Simulation summary

We ran PBEsol on SrPb4Se2S3 (Immm, no. 71) and found that its unit cell volume is 540.1 Å³ and its number of atoms in the cell is 20. We ran vdW-DF-cx on AgAu3In (C2/c) and found that its unit cell volume is 356.5 Å³ and its number of atoms in the cell is 20. When Cu4Ti3O8 (P2/c) is calculated with r2SCAN, the unit cell volume (30 atoms) is 359.7 Å³ and the volume per atom is 11.99 Å³. We ran PBEsol on antifluorite Rb2Te (Fm-3m) and found that its unit cell volume is 601.1 Å³ and its number of formula units Z is 4. When Au9CuAg2 (Cmmm, no. 65) is calculated with EAM (force field), the unit cell volume is 396.6 Å³ and the number of atoms in the cell is 24. When Co3Ni4H3 (R3, no. 146) is calculated with r2SCAN, the unit cell volume (hexagonal axes, Z = 3) is 241.8 Å³. When NaC4N3 (P-1) is calculated with r2SCAN, the unit cell volume is 247.7 Å³ and the number of atoms in the cell is 16. When K2NbCl2Br4 (C2/m, no. 12) is calculated with PET-OMAD-S (machine-learned potential), the unit cell volume (Z = 2) is 525.0 Å³ and the volume per atom is 29.17 Å³. We ran MACE-MPA-0 (machine-learned potential) on MoCd4 (Im-3m, no. 229) and found that its unit cell volume is 272.3 Å³, its number of atoms in the cell is 10 and its volume per atom is 27.23 Å³. We ran PBEsol on SrLaPd2 (P4/mmm, no. 123) and found that its unit cell volume (4 atoms) is 97.53 Å³. When Mg4La2PtCu (Amm2, no. 38) is calculated with r²SCAN+SOC, the unit cell volume (Z = 2) is 374.4 Å³. When VPd2 (Immm, no. 71) is calculated with r2SCAN, the unit cell volume is 84.68 Å³ and the number of atoms in the cell is 6. When K2UGeO6 (P42/m, no. 84) is calculated with r2SCAN, the unit cell volume is 324.6 Å³, the number of formula units Z is 2 and the volume per atom is 16.23 Å³. When chalcopyrite CdSiAs2 (I-42d) is calculated with PBE, the unit cell volume (16 atoms) is 394.4 Å³ and the volume per atom is 24.65 Å³. We ran MACE-MPA-0 (machine-learned potential) on Sr2Au2PAs (P-6m2) and found that its unit cell volume is 146.2 Å³ and its number of atoms in the cell is 6. When Sc2Mg3Ge (Pm, no. 6) is calculated with r2SCAN, the unit cell volume (Z = 1) is 125.9 Å³ and the volume per atom is 20.99 Å³. When LaYCu2O2Te2 (P4mm, no. 99) is calculated with PBEsol, the unit cell volume (8 atoms) is 150.5 Å³. When AgPH2S (P41, no. 76) is calculated with r²SCANh, the unit cell volume (Z = 4) is 363.8 Å³ and the volume per atom is 18.19 Å³. We ran r2SCAN on Nb2CrB2 (P4/mbm, no. 127) and found that its unit cell volume (10 atoms) is 114.2 Å³. When Ta6CN5 (R32, no. 155) is calculated with r2SCAN, the unit cell volume (hexagonal axes, 36 atoms) is 391.4 Å³. We ran r2SCAN on Ti16Ge5N12 (R3m) and found that its unit cell volume (hexagonal axes, 99 atoms) is 1121 Å³ and its volume per atom is 11.32 Å³. When Ta7PdTe (P4/nmm, no. 129) is calculated with rev-vdW-DF2, the unit cell volume is 336.6 Å³ and the number of atoms in the cell is 18. We ran HSE06 on TiRhCoCd (F-43m, no. 216) and found that its unit cell volume (Z = 4) is 229.2 Å³ and its volume per atom is 14.32 Å³. We ran PET-OMAD-S (machine-learned potential) on BaGa (C2/m, no. 12) and found that its unit cell volume (Z = 4) is 310.2 Å³ and its volume per atom is 38.77 Å³.